{"compound": "Sc2Ni9Al", "space_group": "P4/mmm, tetragonal", "method": "DFT (r2SCAN)", "resistivity times mean free path along worst axis [×10⁻¹⁶ Ω m²]": 19.9, "spin polarisation of current [%]": -2}